Computed values

At the LDA level, CoP2 (Pnnm) (compare: structure) shows a V$_{LDA}$ of 12.42 A^3/atom and an E$_{form}$ calculated within the LDA of -0.686 eV atom⁻¹.

According to PBEsol, ErSc3O6 (Cc) has an E$_f$ of -3.6 eV atom⁻¹.

At the r2SCAN level, intermetallic YNiPt$_4$ (R3m, No. 160) shows a total magnetic moment per atom of 0.0 μ_B/atom.

According to PBE+D3, antifluorite lithium telluride (-1.2% uniaxial strain along [111]) (remark: doubtful) has a calculated E$_g$^dir of 4.081 eV.

At the r2SCAN level, Co$_3$Ti$_3$GeSi$_2$ (P-6, No. 174) shows a density of states within about 0.4 eV of the Fermi energy of 0.654 states/eV per atom.

Measurements on Mg2Si (Fm-3m) find a formation enthalpy of -63.59 kJ/mol (cubic). At the LDA level, antifluorite magnesium silicide shows an E$_f$ of -0.2 eV atom⁻¹.

At the r2SCAN level, C14 Laves phase Mn$_2$Th (P6$_3$/mmc, No. 194) shows a ρ of 9.25 g/cm^3, an E$_{coh}$ of 4.15 eV atom⁻¹ and an electronic density of states at the Fermi level N(E$_F$) of 0.90 per eV per atom.

According to PBEsol, YCaPo$_2$ (R-3m, No. 166) has a ρ of 7.17 g/cm^3 and an electronic density of states at the Fermi level N(E$_F$) of 0.46 per eV per atom.

At the HSE06 level, the mercury hafnium fluoride HgHfF$_6$ (P-6, No. 174) shows a calculated minimum vertical gap between the valence and conduction bands of 5.73 eV.

According to HSE06, Ca2PI (R-3m) has a calculated energy band gap of 2.4 eV.

According to r2SCAN, MgIrGe (P4/nmm) has an E$_f$ of -0.5 eV atom⁻¹.

According to the Bethe-Salpeter equation (on r2SCAN's bands), rhombohedral barium titanate (R3m, No. 160) has a Bethe-Salpeter binding energy E$_b$ of the first singlet exciton of 0.416 eV, an energy offset ΔE of the lowest optically bright exciton from the lowest singlet state of 38 meV, an offset above S$_1$ of the lowest singlet exciton that is not optically dark of 38 meV and a singlet–triplet energy gap ΔE$_{ST}$ of 106.4 meV.